Simulation summary

La-Cd-Sn compound La5Cd2Sn (space group No. 140)
functional: HSE12s
unit cell volume (Z = 4): 1061 Å³

Ta2Nb2AsBi3 (space group Pmm2)
functional: PBEsol
volume of the conventional unit cell: 168.9 Å³
number of formula units Z: 1